Computed values

With DFT-r2SCAN, we obtain for a (105) slab of calcium aluminum germanide CaAl$_{2}$Ge$_{2}$ (I4/mmm) a WF of 3.6 eV.
With DFT-r2SCAN, we obtain for a (101) slab of intermetallic SrLa$_{3}$Zn$_{2}$ (P4/mmm) (10.9 Å film) a WF of 3.0 eV.